Simulation summary

## MgLa$_{2}$SiO$_{6}$ [I4/m]
GGA-PBEsol results
lowest ω$_{opt}$(Γ) (< 0 if imaginary): -37.90 cm⁻¹
average electronic part of the relative permittivity: 4.716
mean long-wavelength refractive index: 2.172
birefringence Δn (n$_{e}$ − n$_{o}$): 0.041